First-principles data

crystal	symmetry	method	EFM − E_AFM for the lowest antiparallel configuration (RPA) [meV per magnetic atom]
Rb2MnF5	P4/mmm, no. 123	derived from the RPA on the spins' coupling (on r2SCAN+U's orbitals)	31